| Compound | Symmetry | Case | Method | Result |
|---|---|---|---|---|
| Ti on InGaAs2(001) | - | - | r2SCAN meta-GGA | γ_int -0.894 J/m2 |
| MoPt2Ag | P4/mmm | - | r2SCAN meta-GGA | cell volume per atom 16 Å3/atom |
| BaLa2Zn3 | P4/mmm | (101) surface, 14.3 Å film | DFT (PBEsol) | workfunction 2.8 eV |
| Ba2 Hf1 Nb1 O6 | Fm-3m, cubic | +2% biaxial strain in the (111) plane | r2SCAN meta-GGA | unit-cell edge length a 8.331 Å; density ρ 7.383 g/cc; mean NN distance 2.234 Å; shortest O–neighbor distance in the first coordination shell 2.061 Å; distance from oxygen to the furthest atom in its first coordination sphere 2.105 Å; out-of-plane strain ε⊥ for the (111) orientation -1.532 % |